Computed values

Compound & Symmetry & Method & Result \\
\hline
osmium sesquisilicide & Pbcn, #60 & vdW-DF3-opt2 & unit cell volume 565.6 Å³; number of formula units Z 8; volume per atom 14.14 Å³ \\
Fe$_{17}$O$_{18}$ & P$\bar{1}$, #2 & r2SCAN+U & unit cell volume (35 atoms) 362.2 Å³; volume per atom 10.35 Å³ \\
BaSr$_4$Ca$_{15}$ & P4/mmm, #123 & r2SCAN meta-GGA & unit cell volume 936.6 Å³; number of atoms in the cell 20 \\
BaCaMo$_4$O$_8$ & Amm2, #38 & r2SCAN+SOC & unit cell volume (28 atoms) 332.7 Å³ \\
ScZrGa & I4mm, #107 & HSE12 & unit cell volume (6 atoms) 123.5 Å³ \\
NaCl-type yttrium monocarbide & - & r2SCAN meta-GGA & unit cell volume (Z = 4) 131.7 Å³ \\
WMoIrAg & Pmm2, #25 & DFT (PBE) & unit cell volume (4 atoms) 62.62 Å³ \\
V$_4$MoAl & P4/mmm, #123 & HSE06 hybrid DFT & unit cell volume 82.31 Å³; number of atoms in the cell 6 \\
MgAg2MnO4 & P2/m & HSE06 hybrid DFT & unit cell volume (Z = 1) 94.88 Å³ \\
FeNi7 & P-6m2 & DFT (PBEsol) & unit cell volume 83.96 Å³; number of atoms in the cell 8 \\
Hf$_5$RhSb$_2$ & I4/mcm, #140 & MACE-MPA-0 (machine-learned potential) & unit cell volume (32 atoms) 659.9 Å³ \\
Li$_2$Nb$_2$O$_3$Se$_3$ & R3, #146 & DFT (PBEsol) & unit cell volume (hexagonal axes, Z = 3) 477.9 Å³ \\
MgYAlPb$_2$ & P3m1, #156 & HSE03 & unit cell volume 136.3 Å³; number of atoms in the cell 5 \\
YScS$_3$ & Pnma, #62 & r2SCAN meta-GGA & unit cell volume (Z = 4) 426.0 Å³ \\
CsRuHgAs & P4/nmm & r2SCAN meta-GGA & unit cell volume (Z = 2) 229.9 Å³ \\
TlMoBr$_4$ & P2$_1$/c, #14 & r2SCAN meta-GGA & unit cell volume (Z = 4) 758.6 Å³ \\
NaTaXe$_2$Cl$_6$ & Fm$\bar{3}$m, #225 & r2SCAN+rVV10 & unit cell volume 1206 Å³; number of atoms in the cell 40 \\
CaYPdGa & Amm2, #38 & r2SCAN meta-GGA & unit cell volume (8 atoms) 189.6 Å³; volume per atom 23.70 Å³ \\
niobium monoboride & R$\bar{3}$m, #166 & r2SCAN meta-GGA & unit cell volume (hexagonal axes, Z = 6) 142.3 Å³ \\
TaVMoP$_3$ & P3m1, #156 & PET-OMat-S (machine-learned potential) & unit cell volume 87.63 Å³; number of formula units Z 1 \\
hcp Sn & P63/mmc & TPSS & unit cell volume 53.81 Å³; number of atoms in the cell 2 \\
L12 Ag$_3$Au & - & r2SCAN+rVV10 & unit cell volume 67.82 Å³; number of formula units Z 1; volume per atom 16.95 Å³ \\
FeCoSi$_2$ & P2$_1$, #4 & r2SCAN meta-GGA & unit cell volume 85.60 Å³; number of formula units Z 2 \\
IrNiSi4 & R-3m & PET-OMAD-S (machine-learned potential) & unit cell volume (hexagonal axes, Z = 3) 255.3 Å³ \\